compound & symmetry & system & lab value & method & remark & result \\
\hline
calcite-type cadmium(II) carbonate & - & - & - & PBEsol & - & direction-averaged hole mass mh (harmonic mean) 1.642 m_0; arithmetic mean of the Voigt and Reuss shear moduli 35.04 GPa; E_VRH 94.44 GPa; C11 189.5 GPa; C12 99.20 GPa \\
ordered Mg0.5Zn0.5O & P-4m2, tetragonal & - & - & LDA & - & direction-averaged hole mass mh (harmonic mean) 0.856 m_0 \\
rhombohedral germanium monoselenide & R3m, rhombohedral & - & - & r2SCAN & doubtful & direction-averaged hole mass mh (harmonic mean) 0.213 m_0 \\
In2AlPAs2 & P3m1, trigonal & - & - & r2SCAN & - & direction-averaged hole mass mh (harmonic mean) 0.173 m_0 \\
α-SnCN2H5I3 & Amm2, orthorhombic & -1.5% uniaxial strain parallel to [010] & - & mBJ & - & direction-averaged hole mass mh (harmonic mean) 0.146 m_0 \\
zinc-blende ZnTe & - & +1% biaxial strain in (001), no Poisson relaxation & unstrained ZnTe (F-43m): hole mass 0.68 m_e & PBEsol & - & direction-averaged hole mass mh (harmonic mean) 0.177 m_0; E_strained − E_unstrained 0.890 meV atom⁻¹ \\
wurtzite zinc(II) oxide & - & +2.25% biaxial strain in (0001), no Poisson relaxation & unstrained ZnO (wurtzite, P63mc): hole mass 0.59 m_e & PW91 & - & direction-averaged hole mass mh (harmonic mean) 0.425 m_0 \\
ordered ZnTe0.25Se0.75 & P-43m, cubic & - & - & PBEsol & - & direction-averaged hole mass mh (harmonic mean) 0.196 m_0; arithmetic mean of the Voigt and Reuss shear moduli 27.50 GPa; E_VRH 71.70 GPa; Γ-point frequency of the computational cell's topmost phonon branch 205.3 cm-1; E_mix (ref. ZnSe and ZnTe, both F-43m) 17.71 meV atom⁻¹; Poisson's ratio νH in the Hill approximation 0.303 \\